{"compound": "TiNbCP", "space_group": "P63mc", "method": "DFT-r2SCAN", "resistivity times mean free path along worst axis [×10⁻¹⁶ Ω m²]": 32.3}